Simulation summary

IrRh2Ti in P4/mmm, No. 123 by DFT-r2SCAN → PDOS(EF) of titanium 3d orbitals per eV per atom of Ti 0.57, PDOS(EF) of rhodium 4d orbitals per eV per atom of Rh 0.56, PDOS(EF) of iridium 5d orbitals per eV per atom of Ir 0.66
Ca3Zn2 in P42/mnm by DFT-r2SCAN → PDOS(EF) of calcium 3d orbitals per eV per atom of Ca 0.49, PDOS(EF) of zinc 3d orbitals per eV per atom of Zn 0.004
θ-Fe3C by DFT-r2SCAN → PDOS(EF) of iron 3d orbitals per eV per atom of Fe 0.65, PDOS(EF) of carbon 2p orbitals per eV per atom of C 0.20
NbZr3Sb in C2/m, No. 12 by DFT-r2SCAN → PDOS(EF) of zirconium 4d orbitals per eV per atom of Zr 1.09, PDOS(EF) of niobium 4d orbitals per eV per atom of Nb 0.94, PDOS(EF) of antimony 5s orbitals per eV per atom of Sb 0.024, PDOS(EF) of antimony 5p orbitals per eV per atom of Sb 0.17
MoTa2Sr3O9 in P-3m1, No. 164 by r²SCAN+U → PDOS(EF) of strontium 4d orbitals per eV per atom of Sr 0.036, PDOS(EF) of tantalum 5d orbitals per eV per atom of Ta 0.61, PDOS(EF) of molybdenum 4d orbitals per eV per atom of Mo 0.24, PDOS(EF) of oxygen 2p orbitals per eV per atom of O 0.025
GaZn2Zr2 in P4/mbm, No. 127 by DFT-r2SCAN → PDOS(EF) of zirconium 4d orbitals per eV per atom of Zr 0.94, PDOS(EF) of zinc 3d orbitals per eV per atom of Zn 0.018, PDOS(EF) of gallium 4s orbitals per eV per atom of Ga 0.038, PDOS(EF) of gallium 4p orbitals per eV per atom of Ga 0.17
PtIr9V2 in P4/mmm, No. 123 by DFT-r2SCAN → PDOS(EF) of vanadium 3d orbitals per eV per atom of V 0.77, PDOS(EF) of iridium 5d orbitals per eV per atom of Ir 0.66, PDOS(EF) of platinum 5d orbitals per eV per atom of Pt 0.85
SnPd2Te in P21/c, No. 14 by DFT-r2SCAN → PDOS(EF) of palladium 4d orbitals per eV per atom of Pd 0.22, PDOS(EF) of tin 5s orbitals per eV per atom of Sn 0.12, PDOS(EF) of tin 5p orbitals per eV per atom of Sn 0.28, PDOS(EF) of tellurium 5s orbitals per eV per atom of Te 0.033, PDOS(EF) of tellurium 5p orbitals per eV per atom of Te 0.36
Bi2CuZrS5 in Cmc21 by r²SCAN+rVV10 → PDOS(EF) of bismuth 6s orbitals per eV per atom of Bi 0.006, PDOS(EF) of bismuth 6p orbitals per eV per atom of Bi 0.59, PDOS(EF) of copper 3d orbitals per eV per atom of Cu 0.039, PDOS(EF) of zirconium 4d orbitals per eV per atom of Zr 0.34, PDOS(EF) of sulfur 3p orbitals per eV per atom of S 0.073
Ca2LaCBi in P4/mmm by r²SCAN+rVV10 → PDOS(EF) of calcium 3d orbitals per eV per atom of Ca 0.15, PDOS(EF) of lanthanum 5d orbitals per eV per atom of La 0.34, PDOS(EF) of lanthanum 4f orbitals per eV per atom of La 0.13, PDOS(EF) of carbon 2p orbitals per eV per atom of C 0.65, PDOS(EF) of bismuth 6s orbitals per eV per atom of Bi 0.004, PDOS(EF) of bismuth 6p orbitals per eV per atom of Bi 0.035
PdRuO4 in Cmmm by DFT-r2SCAN → PDOS(EF) of palladium 4d orbitals per eV per atom of Pd 0.37, PDOS(EF) of ruthenium 4d orbitals per eV per atom of Ru 0.65, PDOS(EF) of oxygen 2p orbitals per eV per atom of O 0.16
IrRhMnO6 in P-31c, No. 163 by r²SCAN+U → PDOS(EF) of manganese 3d orbitals per eV per atom of Mn 0.39, PDOS(EF) of rhodium 4d orbitals per eV per atom of Rh 0.74, PDOS(EF) of iridium 5d orbitals per eV per atom of Ir 0.42, PDOS(EF) of oxygen 2p orbitals per eV per atom of O 0.22